We ran DFT-PBEsol on V6WO12 (space group R-3) (on the lattice of In6WO12) (remark: doubtful: two programs disagree under PBEsol) and found that its highest spin moment of any atom is 1.544 μB.
When Bi4In (space group #12) is calculated with r2SCAN+rVV10, the mean Bader atomic volume of indium is 27.6 Å^3 and the mean Bader atomic volume of bismuth is 35.1 Å^3.
When cristobalite-type BAsO4 (space group #82) (ε_biax = -2.4% in the (110) plane) is calculated with DFT (r2SCAN), the lowest zone-center optical phonon frequency (negative if imaginary) is 215.4 cm^-1, the average lattice thermal conductivity at room temperature is 40.31 W/(m·K), the phonon thermal conductivity perpendicular to the c-axis at room temperature is 42.24 W/(m·K), the c-axis κ_lat at room temperature is 36.45 W/(m·K) and the directionally averaged lattice thermal conductivity at room temperature without isotope scattering is 40.43 W/(m·K).
When a neutral Ir vacancy (VIr) in Ir2Ca2B (space group #71) (iridium chemical potential at its upper limit) is calculated with DFT (r2SCAN), the unrelaxed defect formation energy is 2.25 eV and the change in total magnetic moment is 0.0 μB.
We ran rVV10 on a sheet of Pt3TeS2Se3 (space group Cm) (1 layer) (remark: doubtful) and found that its CBM depth below vacuum is 4.4 eV.
We ran r2SCAN with HSE06 band edges on Ir3Ta2MgSb3 (space group #9) and found that its p-type doping limit above the VBM is 0.05 eV and its n-type pinning energy below the conduction band minimum is 0.25 eV.
We ran HSE06 + spin-orbit coupling on conduction-band electrons in BeZn3Te4 (space group #215) and found that its Seebeck coefficient at room temperature and a carrier concentration of 1e+18 cm⁻³ is -472 uV/K, its Seebeck coefficient at room temperature and a carrier concentration of 1e+19 cm⁻³ is -283 uV/K, its Seebeck coefficient at room temperature and a carrier concentration of 1e+20 cm⁻³ is -134 uV/K and its Seebeck coefficient at room temperature and a carrier concentration of 1e+21 cm⁻³ is -55 uV/K.
We ran DFT (r2SCAN) on Bi8La10O27 (space group #1) and found that its Eg (r2SCAN, no SOC) is 1.64 eV.
We ran hybrid DFT (HSE06) on AlInMgO4 (space group #91) and found that its calculated minimum direct energy gap is 4.16 eV and its calculated band gap in the presence of spin-orbit coupling is 4.16 eV.
When IrNi4Ti (space group #216) is calculated with DFT (r2SCAN), the reflectance at a wavelength of 450 nm is 63 %, the reflectance at a wavelength of 550 nm is 62 %, the reflectance at a wavelength of 633 nm is 63 % and the reflectance at a wavelength of 650 nm is 62 %.
We ran DFT (r2SCAN) on Sc vacancy diffusion in bixbyite Sc2O3 (q=-3) (remark: not checked against measurements) and found that its migration barrier for the second-shortest hop (3.26 Å) is 2.68 eV.
When LiSrY2B3O9 (space group #150) is calculated with DFT (r2SCAN), the calculated band-gap energy is 4.5 eV.